| Formula | Space group | Functional | Result |
|---|---|---|---|
| theta-CuAl₂ | - | PET-OMat-S (machine-learned potential) | volume of the unit cell (Z = 4) 178.5 Å³; volume per atom 14.87 Å³ |
| AlAgPdHf | F-43m | HSE06 | volume of the unit cell (Z = 4) 272.1 Å³ |